Calculated properties

According to r2SCAN, Mg₂Sn₂Se₃Te in #8 has a unit cell volume (16 atoms) of 413.3 Å³ and a volume per atom of 25.83 Å³.

At the r²SCAN+rVV10 level, Li5NBr2 in P4/mmm shows a unit cell volume (Z = 1) of 158.6 Å³.

According to r2SCAN, Y₈C₅ in #12 has a unit cell volume of 543.7 Å³ and a number of formula units Z of 2.

At the r²SCAN+rVV10 level, Na₃LuF₆ in #8 shows a unit cell volume (Z = 2) of 251.6 Å³.

At the r²SCAN+U level, K₂NaCrO₄ in #82 shows a unit cell volume of 261.3 Å³ and a number of formula units Z of 2.

According to PET-OMat-S (machine-learned potential), KAuH₃ in #139 has a unit cell volume (Z = 4) of 304.4 Å³.

According to PBEsol, Li₇Nb₁₂S₂₄ in #2 has a unit cell volume of 737.6 Å³, a number of formula units Z of 1 and a volume per atom of 17.15 Å³.

At the LDA level, Li₂NiIn in #216 shows a unit cell volume of 219.9 Å³ and a number of atoms in the cell of 16.